First-principles data

Q: What does r2SCAN meta-GGA give for Ti3Mo2Rh [P4/mmm, no. 123]?
A: The shear modulus is 42.1 GPa, the Young's modulus is 118 GPa, the Poisson ratio is 0.40, the density is 7.92 g/cm³, the hydrostatic bulk modulus is 191 GPa and the universal anisotropy index is 0.66.

Task: estimate the r2SCAN meta-GGA result for Ag4TeS [C2/c].
Answer: states at the Fermi level per eV per atom of its element (Ag 4d) 0.003, states at the Fermi level per eV per atom of its element (Te 5s) 0.001, states at the Fermi level per eV per atom of its element (Te 5p) 0.020 and states at the Fermi level per eV per atom of its element (S 3p) 0.013

Task: estimate the r2SCAN with HSE06 band edges result for a H interstitial (H_i) in Ga2Si2O7 [P21/c, no. 14].
Answer: transition level above valence band (+1/-1) 4.72 eV and transition level below conduction band (+1/-1) 1.11 eV

Q: What does r2SCAN+U give for MgSnVCl6 [P-31c, no. 163]?
A: The mean Bader charge (Mg) is 1.74 e, the mean Bader charge (Sn) is 1.40 e, the mean Bader charge (V) is 1.46 e and the mean Bader charge (Cl) is -0.77 e.

Q: What does r2SCAN meta-GGA give for ErMn2Si2 [I4/mmm, no. 139] (remark: 4f levels left out)?
A: The calculated band gap is 0.00 eV.

Q: What does DFT (PBEsol) give for Ca2PdH4 [I4/mmm, no. 139]?
A: The formation energy is -0.60 eV per atom.

Task: estimate the r2SCAN meta-GGA result for YMg5In6 [Immm, no. 71].
Answer: resistivity times mean free path along worst axis 13.7 ×10⁻¹⁶ Ω m²

Q: What does r2SCAN+rVV10 give for BaBi2Se4 [Cmcm, no. 63] (remark: has imaginary modes)?
A: The most imaginary phonon frequency is -20 cm-1, the highest phonon frequency is 196 cm-1 and the highest longitudinal phonon frequency at gamma is 196 cm-1.

Task: estimate the r2SCAN meta-GGA result for Y3MnAl3Si2 [P-62m, no. 189].
Answer: volume 19.3 Å³ per atom

Task: estimate the r2SCAN meta-GGA result for SmZn3 [Pnma, no. 62].
Answer: shear modulus 38.8 GPa, Young's modulus 99.4 GPa, Poisson ratio 0.28, density 7.69 g/cm³, hydrostatic bulk modulus 75.0 GPa and universal anisotropy index 0.44

Task: estimate the PBEsol+SOC result for Sc3PtZn2 [P-3m1, no. 164].
Answer: resistivity at 300 K (a) 49 μΩ cm and resistivity at 300 K (c) 74 μΩ cm

Task: estimate the r2SCAN meta-GGA result for TiCo2Ni6 [C2/m, no. 12].
Answer: quadrupole coupling size (Co) 25.8 MHz and highest NQR line (Co) 5.35 MHz